First-principles data

crystal	symmetry	theory	remark	magnetic moment [μB/formula unit]
rhombohedral Co2Ni2Ag	R-3m	r²SCAN	another spin order may be lower	5.12